First-principles data

At the r2SCAN level, SrAg2AlS4 (I222) shows a real part of the dielectric function at 633 nm of 3.6 and an ε2 at 633 nm of 2.2.